tetragonal Pd8In2Bi (P4/mmm), neutral native indium interstitial (In_i), simulation box of 33 atoms / AM05 / density of states within about 0.4 eV of the Fermi energy 0.374 states/eV per atom
orthorhombic Hf2ZrTaSi2 (Fmm2), tungsten incorporated on the hafnium sublattice (WHf), 1 of 12 replaced / r2SCAN+SOC / density of states within about 0.4 eV of the Fermi energy 0.439 states/eV per atom
cubic NiPd3Si8 (Pm-3m) / r2SCAN meta-GGA / density of states within about 0.4 eV of the Fermi energy 0.291 states/eV per atom
Ca2Cu3ZnGe4 (P-4m2) / r2SCAN+D3(BJ) / density of states within about 0.4 eV of the Fermi energy 0.301 states/eV per atom
orthorhombic TaIr (Pmma) / r2SCAN+rVV10 / density of states within about 0.4 eV of the Fermi energy 0.725 states/eV per atom
trigonal Ta3MoN2 (P3m1), carbon incorporated on the nitrogen sublattice (CN) (next to 6 Ta), 1 of 8 replaced / r2SCAN+SOC / density of states within about 0.4 eV of the Fermi energy 0.485 states/eV per atom
trigonal Ge4S3Se3Te2 (P3m1), keeping the Sn4S3Se3Te2 lattice / HSE06 hybrid DFT / density of states within about 0.4 eV of the Fermi energy 0.379 states/eV per atom
tetragonal WMo8 (I4/mmm), neutral vacant molybdenum site (VMo) (next to 8 Mo), simulation box of 27 atoms / r2SCAN meta-GGA (remark: doubtful) / density of states within about 0.4 eV of the Fermi energy 0.629 states/eV per atom
NaCl-type InP, tellurium incorporated on the indium sublattice (TeIn), 1 of 27 replaced / DFT-LDA (remark: doubtful) / density of states within about 0.4 eV of the Fermi energy 0.410 states/eV per atom
monoclinic Ta4CrCo7 (P2/m), large pair separation / DFT (PBEsol) / density of states within about 0.4 eV of the Fermi energy 1.327 states/eV per atom / pairwise interaction energy ΔE_int (positive = repulsive) -0.034 eV
RuIrO4 (Pmn21) / DFT-LDA / density of states within about 0.4 eV of the Fermi energy 0.550 states/eV per atom / isotropic shear modulus μ (Hill approximation) 100.1 GPa / Young's modulus (Voigt–Reuss–Hill average) 272.1 GPa / Poisson's ratio (Voigt–Reuss–Hill average) 0.359 / longitudinal sound speed in the polycrystalline material 6.854 km s⁻¹ / polycrystalline transverse sound velocity 3.211 km s⁻¹
tetragonal Mo5Ag2 (I4/mmm), zinc incorporated on the silver sublattice (ZnAg), 25% Zn substitution / rMS-RPBEl / density of states within about 0.4 eV of the Fermi energy 0.781 states/eV per atom
tetragonal La2Y2Sn2O (I4/mmm), neutral vacant oxygen site (VO), simulation box of 35 atoms / DFT (PBEsol) / density of states within about 0.4 eV of the Fermi energy 0.872 states/eV per atom
tetragonal Ir3InAl2 (P4/mmm), silicon incorporated on the indium sublattice (SiIn), 1 of 4 replaced / DFT (PBEsol) (remark: doubtful) / density of states within about 0.4 eV of the Fermi energy 0.239 states/eV per atom
tetragonal RhPtAg (P4/nmm), nickel incorporated on the platinum sublattice (NiPt), 25% Ni substitution / MN15-L / density of states within about 0.4 eV of the Fermi energy 0.934 states/eV per atom
CaF2-type NiSi2, cadmium incorporated on the silicon sublattice (CdSi), 1 of 32 replaced / r2SCAN+SOC (remark: doubtful) / density of states within about 0.4 eV of the Fermi energy 0.271 states/eV per atom
orthorhombic CoPt6Mn5 (Cmmm) / DFT (PBEsol) / density of states within about 0.4 eV of the Fermi energy 0.957 states/eV per atom / spin polarization P close to the Fermi level 10.01 % / largest local spin magnetic moment μ_spin 3.594 Bohr magnetons
Ti7MoC4 (R3m), neutral Ti vacancy (site 2 of 3), 24-atom cell / HSE06 hybrid DFT / density of states within about 0.4 eV of the Fermi energy 0.335 states/eV per atom
CrAl7 (Fm-3m), neutral Cr vacancy, 32-atom cell / revTPSS / density of states within about 0.4 eV of the Fermi energy 0.446 states/eV per atom / spin polarization P close to the Fermi level -0.27 % / total magnetic moment per cell 8.487 Bohr magnetons / largest local spin magnetic moment μ_spin 2.780 Bohr magnetons
hexagonal TiCrAs (P-62m) / DFT-LDA / density of states within about 0.4 eV of the Fermi energy 0.721 states/eV per atom
trigonal SrFeCr2O8 (P-3m1), [11-20] axis strained by +2%, remaining dimensions unchanged / DFT-LDA / density of states within about 0.4 eV of the Fermi energy 0.270 states/eV per atom / spin polarization P close to the Fermi level -98.43 % / largest local spin magnetic moment μ_spin 3.512 Bohr magnetons
Ta2MoCo9 (P-3m1), neutral Ta vacancy, 36-atom cell / DFT (PBEsol) / density of states within about 0.4 eV of the Fermi energy 1.256 states/eV per atom
tetragonal YCo2Si2 (I4/mmm) / HSE06 hybrid DFT / density of states within about 0.4 eV of the Fermi energy 0.245 states/eV per atom
tetragonal MgAlY6C2 (P4/mmm), periodic 1/1 multilayer / r2SCAN+D3(BJ)-ATM / density of states within about 0.4 eV of the Fermi energy 0.629 states/eV per atom
tetragonal La2Pt3InGa4 (P-4m2) / HSE06 hybrid DFT / density of states within about 0.4 eV of the Fermi energy 0.452 states/eV per atom
orthorhombic PdS2 (Pnnm) / r2SCAN meta-GGA / density of states within about 0.4 eV of the Fermi energy 0.535 states/eV per atom
Hf4SSe5Te2 (P3m1) / rev-vdW-DF2 / density of states within about 0.4 eV of the Fermi energy 0.232 states/eV per atom
La5Ga2 (C2/c), Si substituting for Ga, 1 in 8 / DFT (PBEsol) / density of states within about 0.4 eV of the Fermi energy 1.155 states/eV per atom
trigonal Pd2PtF9 (P321) / optB86b-vdW / density of states within about 0.4 eV of the Fermi energy 0.689 states/eV per atom
tetragonal Ba10CaLa (I4/mmm) / LDA+U / density of states within about 0.4 eV of the Fermi energy 1.516 states/eV per atom
Mo2PtAl9 (R3) / DFT-LDA / density of states within about 0.4 eV of the Fermi energy 0.404 states/eV per atom
W2VS4Se2 (P3m1), no spin / DFT-LDA / density of states within about 0.4 eV of the Fermi energy 0.287 states/eV per atom